Compound & Symmetry & System & Functional & Result \\
\hline
TiMoC$_2$ & R3m, #160 & C-site Si (SiC) (site 2 of 2), doped with 12.5% silicon & vdW-DF-C09 & density of states within about 0.4 eV of the Fermi level 0.186 states/eV per atom \\
ordered Zr$_{0.5}$Ti$_{0.5}$Ir & Cmcm, #63 & - & r2SCAN meta-GGA & volume 16.7 Å³/atom \\
Ta$_4$Mo$_3$ & C2/m, #12 & +0.5% biaxial strain parallel to (001) & r2SCAN meta-GGA & volume 17.0 Å³/atom \\
Ti$_3$MoC$_4$ & R$\bar{3}$m, #166 & - & r2SCAN meta-GGA & resistivity times mean free path along worst axis 18.7 ×10⁻¹⁶ Ω m² \\
Ba3Nb2MoO9 & P-3m1 & - & r2SCAN+U & mean Bader charge (Ba) 1.58 e; mean Bader charge (Nb) 2.65 e; mean Bader charge (Mo) 1.96 e; mean Bader charge (O) -1.33 e \\
Ti$_2$Ni$_9$Pt & P4/mmm, #123 & - & r2SCAN meta-GGA & mean Bader charge (Ti) 1.45 e; mean Bader charge (Ni) -0.25 e; mean Bader charge (Pt) -0.67 e \\
GeC$_2$O$_4$ & C2/c, #15 & - & rev-vdW-DF2 & volume 13.1 Å³/atom \\
SrCu$_2$(BO$_3$)$_2$ & I$\bar{4}$2m, #121 & - & r2SCAN meta-GGA & isochoric specific heat at 298 K 0.552 J/(g K) \\
Sc$_8$MgNi$_2$ & C2/m, #12 & - & r2SCAN meta-GGA & mean Bader basin volume (Sc) 18.8 Å³; mean Bader basin volume (Mg) 30.8 Å³; mean Bader basin volume (Ni) 30.1 Å³ \\
In$_4$Al$_4$NAs$_7$ & R3m, #160 & at 2 GPa & MACE-MPA-0+D3(BJ) (machine-learned potential) & lowest optical phonon at the zone centre (negative if imaginary) 22.53 cm⁻¹ \\
C11H15NO2 & P21 & - & HSE06 hybrid DFT & theoretical least direct gap 5.35 eV; theoretical band gap with spin-orbit coupling 5.31 eV \\
Y$_2$RuZn & P4/mmm, #123 & - & r2SCAN meta-GGA & shear modulus 37.8 GPa; Young's modulus 98.5 GPa; Poisson ratio 0.30; density 6.75 g/cm³; hydrostatic bulk modulus 81.6 GPa; universal anisotropy index 0.12 \\
SrCa4Te5 & I4/mmm & - & HSE06 with spin–orbit coupling & undoped conductivity over relaxation time (a, 900 K) 2.9e-05 ×10¹⁸ per Ω m s; undoped conductivity over relaxation time (c, 900 K) 2.3e-05 ×10¹⁸ per Ω m s \\
SrPtZn & P4/nmm, #129 & - & sX-LDA & theoretical band gap 0.00 eV \\
Ti$_3$PtO & I4/mcm, #140 & - & r2SCAN meta-GGA & nearest neighbours (Ti–O) 2.04 Å; nearest neighbours (Ti–Pt) 2.69 Å \\
BaPdAuGaSn & P4/nmm & - & r2SCAN meta-GGA & nearest neighbours (Au–Ga) 2.66 Å; nearest neighbours (Pd–Sn) 2.67 Å; nearest neighbours (Ba–Ga) 3.53 Å \\